1. TiCoNiPt (Pmmm): r2SCAN magnitude of m_s(Ti) with SOC 0.39 μB, magnitude of m_s(Co) with SOC 1.23 μB, magnitude of m_s(Ni) with SOC 0.27 μB, total spin mag. moment incl. SO coupling 0.89 μB per formula unit
2. Sr2Pt4GeSi3 (P-4m2, #115): r2SCAN elastic modulus c11 191 GPa, elastic modulus c12 66.7 GPa, elastic modulus c13 108 GPa, elastic modulus c33 176 GPa, elastic modulus c44 60.7 GPa, elastic modulus c66 18.7 GPa
3. ScZnIn (P63mc, #186): r2SCAN CIE L* 75, a* 2, b* 5, chroma (C*_ab) 6
4. 1T-TaS2 (P-3m1, #164), -1.2% biaxial strain in the (0001) plane: LDA lowest q = 0 optical phonon frequency ν_opt (minus sign if imaginary) 236.2 1/cm
5. Sn2NbS3Se3 (P3m1, #156), at 2 GPa: r2SCAN+D3(BJ) lowest q = 0 optical phonon frequency ν_opt (minus sign if imaginary) 26.98 1/cm
6. α-quartz GeO2, aluminum–vacancy complex (Al_Ge–V_O): HSE06 (remark: a lower state of Al_Ge–v_O(+2) may be missing) E_b (positive means attraction) for Fermi level at the host's own trapped hole's level 0.17 eV
7. Cd2AsBr (I-42d, #122): r2SCAN+rVV10 mean atomic volume 30.6 A^3/atom
8. FeB2 (Pmmn, #59): r2SCAN iron 3d density of states at the Fermi energy per eV per iron atom 0.38, boron 2p density of states at the Fermi energy per eV per boron atom 0.069
9. Ir3Si (I4/mcm, #140): r2SCAN superconducting energy gap 0.20 meV, relative spread of the superconducting gap 47 %, London length λ_L 94 nm, ξ 160 nm, Sommerfeld constant γ including the electron-phonon factor (1 + λ) 10 mJ/(K² mol of formula units), electronic density of states N(E_F) for both spin directions 0.71 per eV per atom
10. ThSe, (110)-cut slab, about 10 Å thick, with Y for the outermost Th: PBEsol N(E) within ~0.2 eV of E_F 0.739 states/eV per atom
11. TbCu4In (F-43m, #216), free carriers (electrons): HSE06 absolute Seebeck coefficient S(T = 300 K) at doping level N = 1e+18 cm⁻³ 9 uV/K, absolute Seebeck coefficient S(T = 300 K) at doping level N = 1e+19 cm⁻³ 1 uV/K, absolute Seebeck coefficient S(T = 300 K) at doping level N = 1e+20 cm⁻³ -35 uV/K
12. L10 PtZn (P4/mmm, #123): r2SCAN Drude plasma energy ħΩ_p 7.50 eV, √⟨v_F²⟩ 10.3 ×10⁵ m/s, ρ_0λ product 9.32 ×10⁻¹⁶ Ω m², lowest plasma frequency ω_p 6.13 eV, ω_p,max 8.10 eV, ρλ product along the best axis 7.70 ×10⁻¹⁶ Ω m²
13. Fe2Pd5 (C2/c), (001) surface, 7.0 Å film: HISS net magnetization 1.15 Bohr magnetons per atom
14. CrF3·9H2O (R3, #146): r2SCAN+U+rVV10 shifted to the HSE06 gap real part of the refractive index at 589 nm with the electric field perpendicular to c 1.43, refractive index for 589 nm light polarised parallel to the c-axis 1.44
15. MgZrCuZn (F-43m, #216): r2SCAN average QTAIM atomic volume of Mg 5.8 Å^3, average QTAIM atomic volume of Zr 16.2 Å^3, average QTAIM atomic volume of Cu 22.2 Å^3, average QTAIM atomic volume of Zn 22.5 Å^3
16. SrZnB2O5 (C2, #5): r2SCAN mean net atomic charge of Sr from Bader analysis 1.68 e, mean net atomic charge of Zn from Bader analysis 1.35 e, mean net atomic charge of B from Bader analysis 2.41 e, mean net atomic charge of O from Bader analysis -1.57 e
17. C7H5N (Pc, #7): r2SCAN calculated direct band gap 3.789 eV
18. SrP5 (Pnma): r2SCAN mean net atomic charge of Sr from Bader analysis 1.50 e, mean net atomic charge of P from Bader analysis -0.30 e
19. ordered Mg0.5Zn0.5Se (Cm, #8): MS1 E_f -1.01 eV atom⁻¹
20. Zr4N2O5 (I4cm, #108), +1% biaxial strain in the (110) plane: r2SCAN strain-induced change in total energy 3.002 meV/atom, mean in-plane normal stress in the tension-positive convention 3.903 GPa
21. rutile-type CaCl2, free carriers (electrons): HSE06 + SOC absolute Seebeck coefficient S(T = 300 K) at doping level N = 1e+18 cm⁻³ -505 uV/K, absolute Seebeck coefficient S(T = 300 K) at doping level N = 1e+19 cm⁻³ -310 uV/K, absolute Seebeck coefficient S(T = 300 K) at doping level N = 1e+20 cm⁻³ -135 uV/K, absolute Seebeck coefficient S(T = 300 K) at doping level N = 1e+21 cm⁻³ -43 uV/K
22. cubic Y2O3 (Ia-3), Al on Y's site next to Si on Y's site: PBE0 (remark: some electrons of Al_Y–Si_Y(-2) may be the host's own) ε(−1/−2) − E_v 5.80 eV
23. AgBSe2 (C2/c): PBEsol directionally averaged hole effective mass (harmonic mean) 1.143 m₀, modulus of rigidity (Hill average) 23.37 GPa, VRH Young's modulus 61.44 GPa, ν_H 0.314, polycrystalline longitudinal sound velocity 3.691 km/s
24. Mo2N/AlGaAs2 (001) interface: r2SCAN with HSE06 band edges (remark: this method failed its lab check) n-type Schottky barrier height 0.84 eV, p-type Schottky barrier height 0.90 eV
25. Ca2Pd5Bi3 (Cmc21): r2SCAN mean atomic volume 21.6 A^3/atom
26. Mg2Zn2S3Te (P3m1, #156): PBEsol elastic constant C44 15.83 GPa, ν_H 0.344, polycrystalline longitudinal sound velocity 4.797 km/s, transverse wave speed c_T in a polycrystalline solid 2.340 km/s, Debye temperature from elastic wave velocities 275.2 K
27. CoZn2Sn (P42/mnm, #136): r2SCAN net magnetization 0.00 Bohr magnetons per atom
28. orthorhombic Ba2SiO4 (Pnma, #62), fluorine-for-oxygen substitution (F_O), site 4c at 0.19 0.25 0.43, in the growth that favours it most: r2SCAN with HSE06 band edges formation energy for E_F in the middle of the band gap 0.40 eV
29. α-SrCN2 (Pnma, #62), nitrogen vacancy (V_N), site 4c at 0.42 0.25 0.32, in the growth that favours it most: r2SCAN with HSE06 band edges defect formation energy of the +1 charge state for E_F at the valence band edge -2.14 eV, defect formation energy of the 0 charge state for E_F at the valence band edge 1.44 eV, defect formation energy of the -1 charge state for E_F at the valence band edge 5.89 eV, defect formation energy of the -2 charge state for E_F at the valence band edge 11.13 eV
30. La2PtO4 (Cmce, #64), free carriers (electrons): r2SCAN + SOC (remark: The undoped crystal's own electrons and holes change the coefficient by 10 μV/K or more up to 10¹⁸ per cm³ at 600 K and up to 10¹⁹ at 900 K, and the second set's often at heavier doping and lower temperature too. Those values hang on the gap, and on giving electrons and holes the same relaxation time. r2SCAN usually makes a gap too narrow. HSE06 gives these bands a gap of 1.76 eV) absolute Seebeck coefficient S(T = 900 K) at doping level N = 1e+18 cm⁻³ -154 uV/K, absolute Seebeck coefficient S(T = 900 K) at doping level N = 1e+19 cm⁻³ -307 uV/K, absolute Seebeck coefficient S(T = 900 K) at doping level N = 1e+20 cm⁻³ -332 uV/K, absolute Seebeck coefficient S(T = 900 K) at doping level N = 1e+21 cm⁻³ -130 uV/K
31. CrPd12Cu6 (R-3): r2SCAN zz component of the Cr electric-field-gradient tensor in its principal axis system -0.53 ×10²¹ V/m², asymmetry parameter of the electric field gradient at Cr 0.00, Cr quadrupolar coupling constant C_Q (absolute value) 1.92 MHz, highest ν_NQR(Cr) 0.962 MHz, zz component of the Cu electric-field-gradient tensor in its principal axis system 0.65 ×10²¹ V/m², asymmetry parameter of the electric field gradient at Cu 0.72
32. Zr3Sb (I-4, #82): Meep, on r2SCAN wire-grid extinction ratio (ER) at λ = 365 nm 24.9 dB, wire-grid polarizer transmittance at 365 nm 65 %